DFT results

Task: estimate the r2SCAN+rVV10 result for Ba2AgZrS5 in Cmc2_1, #36.
Answer: mean net atomic charge of Ag from Bader analysis 0.43 e, mean net atomic charge of Ba from Bader analysis 1.47 e, mean net atomic charge of Zr from Bader analysis 2.21 e and mean net atomic charge of S from Bader analysis -1.12 e